Calculated properties

1. triclinic PdS2Cl6 (P-1), under 3 GPa pressure: HSE06+D3 maximum distance from Cl to its first-shell neighbors 2.291 Å, relative volume change -15.92 %
2. orthorhombic MnO3Cl (Cmc2_1), under 6 GPa pressure: HSE06+D3 maximum distance from Cl to its first-shell neighbors 2.049 Å, relative volume change -26.54 %
3. orthorhombic ordered Cs0.25K0.75Cl (Cmmm), +4.5% biaxial strain parallel to (010): HSE06 maximum distance from Cl to its first-shell neighbors 3.519 Å, strain along the (010) plane normal -1.463 %